Calculated properties

DFT (r2SCAN) run on ScCrN2 in R-3m, at 300 K finished: lattice thermal conductivity = 44 W/(m K), isotopically pure lattice thermal conductivity = 45 W/(m K), lattice thermal conductivity in 100 nm grains = 23 W/(m K), lattice thermal diffusivity = 15 mm²/s, isochoric heat capacity = 3.00 MJ/(m³ K), heat capacity weighted anharmonic linewidth percent of frequency = 0.70
r²SCAN+rVV10 run on amorphous Si66Zn18Al16 oxide (remark: a learned potential made the glass; this method failed its lab check; its conductivities tend to be low) finished: Allen-Feldman thermal conductivity (100 K) = 0.436 W/(m K), Allen-Feldman thermal conductivity (150 K) = 0.604 W/(m K), Allen-Feldman thermal conductivity (200 K) = 0.722 W/(m K), Allen-Feldman thermal conductivity (250 K) = 0.807 W/(m K), Allen-Feldman thermal conductivity (400 K) = 0.959 W/(m K), Allen-Feldman thermal conductivity (500 K) = 1.01 W/(m K)